Calculated properties

## TiNb2Ru5Al2 (P4/mmm)
r2SCAN+SOC results
volume of the conventional unit cell (10 atoms): 145.7 Å³
volume per atom: 14.57 Å³

## TaNbNi (Ima2)
GGA-PBEsol results
volume of the conventional unit cell: 182.8 Å³
number of atoms in the cell: 12

## AlVTe2O8 (P2_1/c)
revPBE+D3 results
volume of the conventional unit cell (48 atoms): 617.3 Å³

## rock-salt ZnO (Fm-3m)
GGA-PBEsol results
volume of the conventional unit cell: 78.09 Å³
number of formula units Z: 4

## YAlO3 (R-3c)
MACE-MPA-0 (machine-learned potential) results
volume of the conventional unit cell (hexagonal axes): 311.3 Å³
number of atoms in the cell: 30
volume per atom: 10.38 Å³

## WOs2Al (Fm-3m)
GGA-PBE results
volume of the conventional unit cell: 234.0 Å³
number of atoms in the cell: 16

## Gd3NTe3 (Pnma)
r²SCAN results
volume of the conventional unit cell (28 atoms): 797.4 Å³

## rutile MnO2
r2SCAN+rVV10 results
volume of the conventional unit cell: 54.60 Å³
number of formula units Z: 2

## Y4AgBiS8 (R3m)
r2SCAN+rVV10 results
volume of the conventional unit cell (hexagonal axes, 42 atoms): 1092 Å³
volume per atom: 26.01 Å³

## CdPb2HgSTe3 (Pm)
LDA results
volume of the conventional unit cell: 273.9 Å³
number of formula units Z: 1

## Al9Tl3N2 (P-3m1)
r2SCAN+D3(BJ) results
volume of the conventional unit cell: 250.7 Å³
number of atoms in the cell: 14

## ZrVCl6 (Fm-3m)
GGA-PBE results
remark: not the ground state
volume of the conventional unit cell (32 atoms): 945.2 Å³
volume per atom: 29.54 Å³

## Rb2TlIrO4 (I-4m2)
r²SCAN results
volume of the conventional unit cell (Z = 2): 309.8 Å³
volume per atom: 19.36 Å³

## seifertite (SiO2)
vdW-DF results
volume of the conventional unit cell: 97.12 Å³
number of atoms in the cell: 12

## WMoSi4 (Cmme)
optB88-vdW results
volume of the conventional unit cell: 331.8 Å³
number of formula units Z: 4
volume per atom: 13.83 Å³

## ZrCo4Ge6 (I-42m)
GGA-PBEsol results
volume of the conventional unit cell: 318.8 Å³
number of formula units Z: 2
volume per atom: 14.49 Å³